DFT results

| crystal | symmetry | functional | largest atomic moment [μB] | magnetisation [T] | lead of parallel spins over the best other order [meV per magnetic atom] |
|---|---|---|---|---|---|
| PtO(OH) | Pmn21 | HSE06 | 0.43 | 0.00 | -7 |
| CoAg3F6 | P2_1/c, No. 14 | r2SCAN+U | 3.08 | 0.00 | -3.7 |
| CsBaCoFeO4 | C2/m | r2SCAN | 3.46 | 0.00 | -157.3 |
| WCr2Ba3O9 | R-3m, No. 166 | r2SCAN+U+rVV10 | 2.25 | 0.00 | -132.5 |